DFT results

Compound  Space group  Method  Density of states at the Fermi energy [per eV per atom]
NbO  Pm-3m  r²SCAN  0.35
intermetallic SrAgBi  P6$_3$/mmc  r2SCAN+rVV10  0.010